First-principles data

Task: estimate the HSE result for Sr on Hf's site next to Y on Hf's site in monoclinic HfO2 (P21/c) (remark: the host may rearrange around Sr_Hf–Y_Hf(-1); the host may rearrange around Sr_Hf(0)).
Answer: binding energy (positive if they attract) (Sr_Hf(0) + Y_Hf(-1) → Sr_Hf–Y_Hf(-1)) 0.45 eV

Q: What does r²SCAN give for a-SiO₂/largely crystalline HfO₂ with a layer of (Be,C)Ox, Be:C = 50:50, at 3.6×10¹⁴ cations/cm² (remark: a learned potential made the glass; this method failed its lab check)?
A: The threshold shift is -0.078 V, the added thickness is 1.278 Å and the energy per cation from its crystalline oxide is 0.479 eV.

Q: What does r2SCAN+rVV10 give for C₇H₉AuCl₂N (C2/m, #12)?
A: The energy above hull is 175 meV/atom, the cohesive energy is 4.48 eV/atom, the density is 2.86 g/cm³ and the formation energy with spin-orbit coupling is -0.166 eV/atom.

Q: What does r²SCAN give for Nb1 Rh1 Si1 (Pnma, #62)?
A: The plasma frequency is 1.75 eV, the rms Fermi velocity is 3.02 ×10⁵ m/s, the resistivity times mean free path is 50.7 ×10⁻¹⁶ Ω m², the lowest plasma frequency is 1.64 eV, the highest plasma frequency is 1.95 eV and the resistivity times mean free path along best axis is 41.4 ×10⁻¹⁶ Ω m².